Computed values

[r2SCAN] Rh14CuZn (P4/mmm): unscreened plasma energy of free electrons = 5.03 eV, least unscreened plasma energy over polarisations = 4.02 eV, lowest plasmon = 8.73 eV, plasmonic quality −ε1/ε2 at 633 nm = 1.2, sunlight absorbed by an opaque piece = 19 %, daylight through a 10 nm film = 12 %
[r2SCAN] Ca8Cu2Au (Cm): field gradient Vzz (Cu) = -3.13 ×10²¹ V/m², field gradient's asymmetry (Cu) = 0.62, quadrupole coupling size (Cu) = 16.6 MHz, highest NQR line (Cu) = 8.84 MHz
[HSE06+SOC] Sr3Sn2O7 (Cmcm), mobile electrons: Seebeck coefficient at 900 K (doping 1e+18 per cm³) = -523 μV/K, Seebeck coefficient at 900 K (doping 1e+19 per cm³) = -327 μV/K, Seebeck coefficient at 900 K (doping 1e+20 per cm³) = -148 μV/K
[r²SCAN+rVV10 with HSE06 band edges] AgIn3P2Te2 (P-4m2), P vacancy (V_P), at the chemical potential limit most favorable to the defect: formation energy with Fermi level at valence band top (charge +1) = 1.93 eV, formation energy with Fermi level at valence band top (charge 0) = 2.64 eV
[r²SCAN+SOC] Ca2Hf3ZrIr4 (C222): density of states within about 0.4 eV of the Fermi level = 0.576 states/eV per atom, energy of mixing from CaHf2Ir2 and CaZr2Ir2 in the I4/mmm structure = 0.940 meV/atom
[r2SCAN] Ba3Ir4Ga4 (I-43m): states at Fermi level with spin-orbit coupling = 0.60 per eV per atom
[r2SCAN] Cs2CuF4 (I4/mmm): hole mass (in the ab plane) = 19 m_e
[HSE06+SOC] Ag2GaAlSe4 (I-4), mobile electrons: Seebeck coefficient at 600 K (doping 1e+18 per cm³) = -342 μV/K, Seebeck coefficient at 600 K (doping 1e+19 per cm³) = -160 μV/K, Seebeck coefficient at 600 K (doping 1e+20 per cm³) = -49 μV/K
[r2SCAN] Hf3Zr2NbN6 (C2/m): formation energy = -1.80 eV/atom
[r²SCAN with HSE06 band edges] Y4Al2O9 (P21/c), interstitial Al (remark: further charges may be stable): zero phonon line (hole capture at charge 0) = 5.49 eV, relaxation energy (hole capture at charge 0) = 1.19 eV, mean phonon energy (hole capture at charge 0) = 64 meV, lower bound on the Huang Rhys factor (hole capture at charge 0) = 18.4, classical barrier to nonradiative capture (hole capture at charge 0) = 3.88 eV, emission peak if radiative (hole capture at charge 0) = 4.30 eV
[r²SCAN+SOC] Ag(C2H6N2S)(CN) (P-1): valence spin splitting = 0.00 meV, valence spin splitting coefficient α = 0.00 eV Å, conduction spin splitting = 0.00 meV, conduction spin splitting coefficient α = 0.00 eV Å
[r²SCAN+SOC] dhcp iron(I) hydride (P63/mmc): magnetic anisotropy constant = 1.29 MJ/m³, magnetic anisotropy energy = 0.11 meV per magnetic atom, magnetic hardness parameter = 0.58, bound on the energy product = 961 kJ/m³, spin magnetisation = 2.20 T; vs measured: FeH (ε' (double hcp), P63/mmc): saturation moment per atom 1.1 μB (0 K, approximate, x about 1)
[r²SCAN+rVV10] AuPCl4 (P21/c): energy above hull = 0.0 meV/atom, cohesive energy = 2.87 eV/atom, density = 3.94 g/cm³, formation energy with spin-orbit coupling = -0.761 eV/atom
[r2SCAN] YFe2GaC (Cmcm): states at the Fermi level = 0.42 per eV per atom
[r²SCAN+rVV10] C13H10Cl5NO (P-1): calculated least direct gap = 3.45 eV
[r²SCAN shifted to the HSE06 gap] Eu2MgSi2O7 (P-421m): refractive index at long wavelengths = 1.73, electronic permittivity = 2.99, refractive index at 589 nm = 1.80, birefringence at long wavelengths = 0.010, birefringence at 589 nm = 0.004, onset of direct absorption at 1 per μm = 2.31 eV
[HSE06] amorphous AlN, As-on-Al substitution (As_Al) (remark: this method missed its lab check in oxides; a learned potential made the glass; often inside a band): standard deviation over sites of the vertical level above valence band (charge +1 to +2) = 0.29 eV
[r²SCAN and PBEsol] Y6TaO12 (R-3): electronic permittivity = 8.35, ionic permittivity = 12.8, refractive index = 2.89, birefringence = 0.436, reflectance below the gap = 0.236, electronic polarisability = 43.6 Å³ per formula unit
[HSE06] NaLi4TaO5 (C2/m): calculated band gap = 5.35 eV
[r2SCAN] YGa4 (P21/m): plasma frequency = 4.23 eV, rms Fermi velocity = 7.54 ×10⁵ m/s, resistivity times mean free path = 22.2 ×10⁻¹⁶ Ω m², lowest plasma frequency = 2.50 eV, highest plasma frequency = 5.06 eV, resistivity times mean free path along best axis = 15.9 ×10⁻¹⁶ Ω m²
[r2SCAN] ZnBe4PoTe4 (R3m): net magnetic moment = 0.00 μB/atom
[r²SCAN+U] Sr2Ni(PO4)2 (P21/c), (010) surface, top layer Sr, then O, from the bulk band edges: surface ionization energy = 5.53 eV
[r²SCAN+rVV10] CsRb3Np2S6 (C2/m): energy above hull = 44 meV/atom, cohesive energy = 4.31 eV/atom, density = 4.77 g/cm³, formation energy with spin-orbit coupling = -1.675 eV/atom
[r²SCAN+rVV10] La3Au3Sb4 (I-43d), temperature: 600 K: cubic forces at classical thermal displacements percent of harmonic = 27, tunnelling percent of conductivity = 17